First-principles data

According to MS2, cubic GaCoMn2 [F-43m] (remark: doubtful: the run may have ended in a false, metastable or unconverged electronic or spin state) has a total spin moment per formula unit of 8.01 μB.
At the MS2 level, BaCuO2 [P4/nmm] (remark: another spin order may be lower) shows a total spin moment per formula unit of 1.00 μB.